Simulation summary

| compound | space group | method | calculated absolute deviation of the G0W0 bandgap with spin-orbit coupling from 1.7 eV [eV] |
|---|---|---|---|
| bismuth selenobromide | Pnma, no. 62 | derived from G0W0@r²SCAN (with r²SCAN's spin-orbit coupling added) | 0.03 |
| BiSI | Pmmn | derived from G0W0@r²SCAN (with r²SCAN's spin-orbit coupling added) | 0.04 |